Computed values

| Formula | Space group | Case | Method | Remark | Result |
|---|---|---|---|---|---|
| Na2Te4O9 | P-1 | - | r²SCAN | - | α_e 3.75; binding energy of the electron polaron 189 meV; polaron effective mass m*_p (electron) 2.9 m0; Fröhlich coupling constant α for holes 6.38; ⟨ħω_LO⟩ 48 meV |
| orthorhombic Cu2Y2O5 | No. 62 | neutral V(Cu) center, Wyckoff 4c, x = 0.41, y = 0.25, z = 0.88, copper-rich | r²SCAN | - | unrelaxed defect formation energy 3.81 eV |
| CaLa2Mg9 | R-3m | - | r²SCAN | - | g(E_F) 0.74 per eV per atom |
| monoclinic Sn2InPd2RhY3 | No. 8 | neutral Pd(Y) center (site 1 of 2), 27 atoms per supercell, pure elements as reference | HSE06 | doubtful: it includes the strain energy of another functional's geometry | defect formation enthalpy ΔH_f 2.33 eV |
| cubic K3SbO3 | No. 198 | - | r²SCAN | - | average on-site IFC (K) 43 N/m; average on-site IFC (Sb) 410 N/m; average on-site IFC (O) 151 N/m |
| monoclinic ZnCd3Se3Te | No. 8 | under uniaxial strain of +1.5% in the [100] direction | PBEsol | - | mean atomic volume 28.1 Å³/atom |
| SrBa3Ti4O12 | Amm2 | - | r²SCAN | - | average electron effective mass 0.66 m0 |
| rhombohedral Co6Ir | No. 166 | - | r²SCAN | - | formation enthalpy 0.03 eV per atom |
| MgAl2O4 spinel | Fd-3m | holes | HSE06 + SOC | - | S (300 K, doping 1e+18 cm⁻³) 812 μV K⁻¹; S (300 K, doping 1e+19 cm⁻³) 613 μV K⁻¹; S (300 K, doping 1e+20 cm⁻³) 415 μV K⁻¹; S (300 K, doping 1e+21 cm⁻³) 219 μV K⁻¹ |
| trigonal GaB2NSb2 | No. 156 | - | PBEsol | - | elastic tensor component C33 245.0 GPa; elastic tensor component C44 56.56 GPa; Hill-averaged Poisson ratio 0.231; isotropic aggregate V_P 5.672 km s⁻¹; polycrystalline shear wave velocity 3.357 km s⁻¹; θ_D^el 438.9 K |
| tetragonal ZnPt8 | No. 139 | - | r²SCAN | - | mean atomic volume 15.1 Å³/atom |
| tetragonal GaNbMn2 | No. 123 | - | r²SCAN | - | bulk resistivity times mean free path along the axis where the product is largest 56.4 ×10⁻¹⁶ Ω m² |
| Sr4CaAl9 | R-3m | - | r²SCAN | - | spectral position of the reflectivity minimum 610 nm; reflectivity at the bottom of the spectral dip 54 % |
| full-Heusler Co2FeGa(100)/monoclinic Al2O3(100) interface | - | - | r2SCAN+rVV10 | this method failed a lab check: work of separation | work of separation W_sep 1.55 J m-2 |
| Ag3AsS4 | I-42m | - | PBEsol | - | softest optical mode frequency at q = 0 (negative if unstable) 12.86 cm^-1 |
| trigonal Ac4O2Se3F2 | No. 164 | - | r²SCAN | - | hole eff. mass (ab plane) 1.3 m0; hole eff. mass (c direction) 4.6 m0 |
| SrLu2O4 | Pnma | - | r²SCAN | - | K_0 136 GPa |
| Ti/diamond(110) interface | - | - | r²SCAN | - | interface energy 1.96 J m-2 |
| orthorhombic MgGdKSe3 | No. 63 | - | r2SCAN+rVV10 | - | average electron effective mass 17.00 m0 |
| orthorhombic LuO2H2Br | No. 62 | - | r2SCAN+rVV10 | - | electron effective mass along the b axis 0.88 m0; conduction-band effective mass along a 1.0 m0; electron effective mass along c 1.6 m0 |
| KP6 | Pm-3m | - | PET-OMAD-S (machine-learned potential) | - | elastic tensor component C11 16.46 GPa; elastic tensor component C12 27.37 GPa; elastic tensor component C44 -1.47 GPa |
| monoclinic GeS3 | No. 5 | - | PET-MAD, harmonic, on a structure that the potential relaxed and DFT didn't | - | lowest zone-center optical phonon frequency (MLIP, imaginary shown as negative) 17 cm^-1; ML-potential frequency of the top Gamma-point phonon excluding the LO shift 471 cm^-1; lowest cell-doubling zone-boundary phonon frequency (MLIP, imaginary modes shown as negative) 6 cm^-1; largest imaginary phonon frequency from a machine-learning potential (given as negative, 0 if none) 0 cm^-1; phonon ω_max (MLIP) 473 cm^-1; average phonon frequency from a machine-learning interatomic potential 228 cm^-1 |
| Ba2LaNbO6 | C2/m | (111) surface, ending in O over O and O | r²SCAN | - | displacement of surface oxygen atoms away from the middle of the slab -0.46 angstrom |
| orthorhombic Sc2MgS4 | No. 62 | - | r²SCAN | - | Sc 3d electron count per atom (filled states) 1.5; S 3p electron count per atom (filled states) 5.0; occupied S 3p band center relative to the valence band maximum -2.09 eV |
| triclinic FrCuS2O8 | No. 2 | - | r²SCAN | - | formation enthalpy -1.39 eV per atom |
| orthorhombic PON | No. 24 | electrons as charge carriers | r2SCAN + SOC | - | S (600 K, doping 1e+18 cm⁻³) -621 μV K⁻¹; S (600 K, doping 1e+19 cm⁻³) -425 μV K⁻¹; S (600 K, doping 1e+20 cm⁻³) -244 μV K⁻¹; S (600 K, doping 1e+21 cm⁻³) -106 μV K⁻¹ |
| rhombohedral In2S3 | No. 167 | under uniaxial strain of -0.75% in the [0001] direction | HSE06 | - | ⟨ε_⊥⟩ 0.200 % |
| hexagonal ordered Ba0.5Sr0.5Pt | No. 187 | - | r²SCAN | - | Sr NQCC (absolute value) 48.8 MHz; position of the highest-frequency peak in the strontium NQR spectrum 8.13 MHz |
| orthorhombic SnPdZr | No. 62 | - | r²SCAN | - | K_0 131 GPa |
| orthorhombic Cu3Sr5 | No. 69 | neutral V(Sr) center (4-fold site), supercell of 32 atoms | r²SCAN | - | electronic density of states near the Fermi level (within about 0.4 eV) 0.673 states/eV per atom |
| orthorhombic YPS | No. 62 | - | r²SCAN | - | absorptive part of the interband relative permittivity at 3 eV 8.3; absorptive part of the interband relative permittivity at 5 eV 13 |
| LiMgTeI | P3m1 | - | r²SCAN | - | formation enthalpy -1.23 eV per atom |